{"compound": "RaGaReN4", "space_group": "I-4", "system": "temperature: 300", "method": "self-consistent phonons (a learned potential corrected by r²SCAN, on DFT's structure as the potential relaxed it when warm)", "SCPH phonon free energy at 300 K using a machine-learned potential corrected to r2SCAN [meV atom⁻¹]": 25.7, "vibrational entropy at 300 K from SCPH with an r2SCAN-corrected machine-learning potential [J/(mol K)]": 175.7, "lattice anharmonicity σ at 300 K (SCPH with an r²SCAN-corrected force field, zero-point effects omitted)": 0.23}
{"compound": "PrO(NO3)", "space_group": "Pcca", "system": "temperature: 300", "method": "self-consistent phonons (a learned potential corrected by r²SCAN+rVV10, on DFT's structure as the potential relaxed it when warm)", "SCPH phonon free energy at 300 K using a machine-learned potential corrected to r2SCAN [meV atom⁻¹]": 62.2, "vibrational entropy at 300 K from SCPH with an r2SCAN-corrected machine-learning potential [J/(mol K)]": 114.6, "lowest temperature of dynamical stability from SCPH with an r2SCAN-corrected MLIP [K]": 0.0, "lattice anharmonicity σ at 300 K (SCPH with an r²SCAN-corrected force field, zero-point effects omitted)": 0.28}
{"compound": "Cs3Bi", "space_group": "Fm-3m, cubic", "system": "temperature: 300", "method": "self-consistent phonons (a learned potential corrected by r²SCAN+rVV10, on DFT's structure as the potential relaxed it when warm)", "SCPH phonon free energy at 300 K using a machine-learned potential corrected to r2SCAN [meV atom⁻¹]": -123.9, "vibrational entropy at 300 K from SCPH with an r2SCAN-corrected machine-learning potential [J/(mol K)]": 256.4}
{"compound": "CuScTeSe", "space_group": "P21/m, monoclinic", "system": "temperature: 300", "method": "self-consistent phonons (a learned potential corrected by r²SCAN, on DFT's structure as the potential relaxed it when warm)", "SCPH phonon free energy at 300 K using a machine-learned potential corrected to r2SCAN [meV atom⁻¹]": -35.2, "vibrational entropy at 300 K from SCPH with an r2SCAN-corrected machine-learning potential [J/(mol K)]": 149.6, "lowest temperature of dynamical stability from SCPH with an r2SCAN-corrected MLIP [K]": 0.0, "lattice anharmonicity σ at 300 K (SCPH with an r²SCAN-corrected force field, zero-point effects omitted)": 0.27}
{"compound": "KRhTe2", "space_group": "R-3m, rhombohedral", "system": "temperature: 300", "method": "self-consistent phonons (a learned potential corrected by r²SCAN+rVV10, on DFT's structure as the potential relaxed it when warm)", "SCPH phonon free energy at 300 K using a machine-learned potential corrected to r2SCAN [meV atom⁻¹]": -40.5, "vibrational entropy at 300 K from SCPH with an r2SCAN-corrected machine-learning potential [J/(mol K)]": 154.8, "lowest temperature of dynamical stability from SCPH with an r2SCAN-corrected MLIP [K]": 0.0}
{"compound": "GaAlTeO6", "space_group": "P42nm, tetragonal", "system": "temperature: 300", "method": "self-consistent phonons (a learned potential corrected by r²SCAN, on DFT's structure as the potential relaxed it when warm)", "SCPH phonon free energy at 300 K using a machine-learned potential corrected to r2SCAN [meV atom⁻¹]": 65.3, "vibrational entropy at 300 K from SCPH with an r2SCAN-corrected machine-learning potential [J/(mol K)]": 125.1, "lowest temperature of dynamical stability from SCPH with an r2SCAN-corrected MLIP [K]": 0.0}
{"compound": "LiTaOCl4", "space_group": "C2/m, monoclinic", "system": "temperature: 300", "method": "self-consistent phonons (a learned potential corrected by r²SCAN+rVV10, on DFT's structure as the potential relaxed it when warm)", "SCPH phonon free energy at 300 K using a machine-learned potential corrected to r2SCAN [meV atom⁻¹]": -8.8, "vibrational entropy at 300 K from SCPH with an r2SCAN-corrected machine-learning potential [J/(mol K)]": 213.5, "lowest temperature of dynamical stability from SCPH with an r2SCAN-corrected MLIP [K]": 10}